DFT results

thortveitite-type In$_{2}$Si$_{2}$O$_{7}$(110)/trigonal HfSe$_{2}$(0001) heterojunction by r²SCAN+rVV10 with HSE06 band edges → VBO (In$_{2}$Si$_{2}$O$_{7}$ − HfSe$_{2}$) -2.26 eV, CBO (In$_{2}$Si$_{2}$O$_{7}$ − HfSe$_{2}$) 1.52 eV